Calculated properties

Within PBE+D4, GaBAs2 (R3m) is found to have a cell volume (hexagonal axes) of 218.0 Å³ and a number of formula units Z of 3.
olivine-type NaGdGeO4 was studied in PBE+U, where its conventional cell volume (28 atoms) equals 413.0 Å³ and its volume per atom equals 14.75 Å³.
Cs3AuF6 (C2/m, #12) was studied in r²SCAN, where its unit cell volume (Z = 4) equals 927.6 Å³ and its volume per atom equals 23.19 Å³.
Within PBE0, Na(ClO4)He4 (F-43m, #216) is found to have a cell volume V (Z = 4) of 634.4 Å³.
CrSnO4 (Cmmm, #65) was studied in GGA-PBEsol, where its cell volume V (12 atoms) equals 129.8 Å³.
Tl2Cu2TiS4 (P42/mcm) was studied in r²SCAN, where its volume of the unit cell equals 399.2 Å³ and its number of formula units Z equals 2.
Ti2FeCu (P4/mmm, #123) was studied in r²SCAN, where its cell volume V equals 53.83 Å³ and its number of atoms in the cell equals 4.
InP was studied in AM05, where its unit cell volume (8 atoms) equals 207.6 Å³.
YGa (Cmcm) was studied in r²SCAN, where its cell volume V equals 191.3 Å³ and its number of atoms in the cell equals 8.
BiSI (P21/m, #11) was studied in r2SCAN+rVV10, where its volume of the unit cell (Z = 2) equals 209.0 Å³.
KSb2NbO6 (P4mm) was studied in PBE+D3(BJ), where its volume of the unit cell (10 atoms) equals 158.2 Å³.
Y3Ga5O12 (Ia-3d) was studied in r2SCAN+rVV10, where its volume of the unit cell (160 atoms) equals 1838 Å³.
SnSi7 (R3) was studied in r²SCAN, where its cell volume (hexagonal axes) equals 474.0 Å³, its number of formula units Z equals 3 and its volume per atom equals 19.75 Å³.
Within GGA-PBEsol, Pb3Nb2O8 (C2) is found to have a cell volume (26 atoms) of 408.6 Å³.
SrNbNO2 (I4cm, #108) was studied in LDA, where its unit cell volume (20 atoms) equals 255.0 Å³ and its volume per atom equals 12.75 Å³.
Within r²SCAN, CaPt2GeSi (P4/nmm, #129) is found to have a cell volume (10 atoms) of 180.7 Å³.